TaPt in Cmcm; PET-OMAD-S (machine-learned potential); cell volume (Z = 4) 129.8 Å³
α-MgH2 in P42/mnm; DFT-LDA; cell volume (6 atoms) 58.32 Å³; volume per atom 9.720 Å³